DFT results

When TlPb2CeBr8 in P2/m is calculated with r2SCAN+U, the ΔE to next VB (same spin) is 0.40 eV and the depth of the opposite-spin valence-band top below the VBM is 0.41 eV.
When CuI2Br4 in P1 is calculated with r2SCAN+rVV10, the ΔE to next VB (same spin) is 0.26 eV.
We ran r2SCAN+U on O3-NaCrO2 in R-3m and found that its ΔE to next VB (same spin) is 0.06 eV.
When BaMnS3 in Pnma is calculated with r2SCAN meta-GGA, the ΔE to next VB (same spin) is 0.03 eV.
We ran r2SCAN meta-GGA on Au2ScO4 in C2/c and found that its ΔE to next VB (same spin) is 0.00 eV.
We ran r2SCAN+U on BaPr2NiO5 in Immm and found that its ΔE to next VB (same spin) is 0.19 eV.
When MgCoSiO4 in Pnma is calculated with r2SCAN+U, the ΔE to next VB (same spin) is 0.00 eV.
When TlPuSe4 in P4/nbm is calculated with r2SCAN+rVV10, the ΔE to next VB (same spin) is 0.10 eV.